DFT results

tetragonal Ti2FeIr2AgAl2 in P-4m2, #115 by r2SCAN meta-GGA => Vzz(Ti) -0.73 ×10²¹ V/m², EFG asymmetry parameter η at the Ti site 0.63, modulus of the titanium nuclear quadrupole coupling e²Qq/h 4.34 MHz, highest Ti NQR frequency 0.891 MHz, Vzz(Fe) -0.17 ×10²¹ V/m², EFG asymmetry parameter η at the Fe site 0.00
tetragonal YAuGa6 in P4/mmm, #123 by r2SCAN meta-GGA => ħω_p (intraband, unscreened) 4.68 eV, lowest unscreened intraband plasma energy over electric-field directions 3.41 eV, lowest plasmon excitation energy 13.75 eV, −ε′/ε″ (633 nm) 0.18, absorptance averaged over the solar spectrum in the opaque limit 32 %, luminous transmittance of a 10 nm thick film 15 %
orthorhombic Ti8MnGa2 in Immm, #71 by r2SCAN meta-GGA => mean Bader effective charge QB of Ti 0.74 e, mean Bader effective charge QB of Mn -2.20 e, mean Bader effective charge QB of Ga -1.85 e
orthorhombic CaCl2 in Pnnm, at 300 K by r2SCAN+rVV10 => frequency at 50% cumulative lattice thermal conductivity for 100 nm grains 79 cm-1, frequency at 90% cumulative lattice thermal conductivity for 100 nm grains 210 cm-1
monoclinic Cu2ZrS3 in C2/m, #12, electrons as charge carriers by r2SCAN + spin-orbit coupling (remark: The undoped crystal's own electrons and holes change the coefficient by 10 μV/K or more up to 10¹⁸ per cm³ at 600 K and up to 10¹⁹ at 900 K, and the second set's often at heavier doping and lower temperature too. Those values hang on the gap, and on giving electrons and holes the same relaxation time. r2SCAN usually makes a gap too narrow) => S (900 K, doping 1e+18 cm⁻³) -230 μV/K, S (900 K, doping 1e+19 cm⁻³) -374 μV/K, S (900 K, doping 1e+20 cm⁻³) -253 μV/K, S (900 K, doping 1e+21 cm⁻³) -78 μV/K
orthorhombic Sc13Hf3 in Amm2, #38 by r2SCAN meta-GGA => heat of formation 0.01 eV atom⁻¹
monoclinic Ba4Mg(CN2)4F2 in P2_1/c, #14 by HSE06 hybrid DFT => calculated bandgap energy 4.96 eV
tetragonal YAgPd4Bi2 in P4/mmm, #123 by r2SCAN meta-GGA => lattice parameter a 3.472 angstrom, unit cell dimension c 6.537 angstrom, crystal density 10.96 g/cm³, mean NN distance 2.929 angstrom, average distance from Y to its 14 nearest neighbors 3.120 angstrom, average distance from Ag to its 14 nearest neighbors 3.120 angstrom
cubic Y4PdAl in F-43m, #216 by r2SCAN meta-GGA => superconducting Tc (mu* = 0.10) 1.7 K, superconducting Tc (mu* = 0.16) 0.55 K
monoclinic C10H10N2NiS8 in P2_1/c, #14 by r2SCAN+rVV10 => Vzz(N) -6.00 ×10²¹ V/m², EFG asymmetry parameter η at the N site 0.21, modulus of the nitrogen nuclear quadrupole coupling e²Qq/h 2.97 MHz, highest N NQR frequency 2.38 MHz, Vzz(Ni) -12.0 ×10²¹ V/m², EFG asymmetry parameter η at the Ni site 0.55
monoclinic La3NiRh in C2/m, #12 by r2SCAN meta-GGA => 44 component of the elastic stiffness tensor in Voigt notation 1.4 GPa, 55 component of the elastic stiffness tensor in Voigt notation 11.2 GPa, 66 component of the elastic stiffness tensor in Voigt notation 18.9 GPa, 15 component of the elastic stiffness tensor in Voigt notation -0.1 GPa, 25 component of the elastic stiffness tensor in Voigt notation -2.3 GPa, 35 component of the elastic stiffness tensor in Voigt notation -5.5 GPa
Cu4AuAl in C2/m by r2SCAN meta-GGA => unscreened plasma frequency 7.95 eV, RMS Fermi velocity 10.3 ×10⁵ m/s, figure of merit ρ0λ 8.33 ×10⁻¹⁶ Ω m², minimum plasma energy ħω_p 7.81 eV, ħω_p (max) 8.18 eV, resistivity scaling figure of merit ρλ for the best axis 7.98 ×10⁻¹⁶ Ω m²